DFT results

r2SCAN+U gives CuMg24Zn4V3O32 (Immm) a unit cell volume (Z = 2) of 1213 Å³.
GFN1-xTB (tight binding) predicts that W3SnSe8 (#25) has a volume of the conventional unit cell (12 atoms) of 233.3 Å³.